DFT results

CoIn2O6Sn (space group R3) | r2SCAN+U | average atomic basin volume of cobalt from Bader analysis: 9.7 Å^3 | average atomic basin volume of indium from Bader analysis: 12.0 Å^3 | average atomic basin volume of tin from Bader analysis: 10.2 Å^3 | average atomic basin volume of oxygen from Bader analysis: 12.8 Å^3
amorphous ZrSiO4, As on Si's site, mean over sites | hybrid DFT (HSE06) (remark: this method failed its lab check; a learned potential made the glass) | (0/+) defect level above the top of the valence band: 3.95 eV | (0/+) defect level below the bottom of the conduction band: 1.62 eV | (−/0) defect level above the top of the valence band: 2.13 eV | (−/0) defect level below the bottom of the conduction band: 3.43 eV | (−/+) defect level above the top of the valence band: 3.04 eV | (−/+) defect level below the bottom of the conduction band: 2.53 eV